HSE06 hybrid DFT run on La12AuNb3O28 (Pm) finished: bandgap calculated with spin–orbit coupling (SOC) = 2.80 eV, volumetric mass density = 6.52 g/cc, formation energy with respect to competing phases = 33 meV per atom
HSE06 hybrid DFT run on SnNb3S6 (P63/mcm) finished: bandgap calculated with spin–orbit coupling (SOC) = 0.00 eV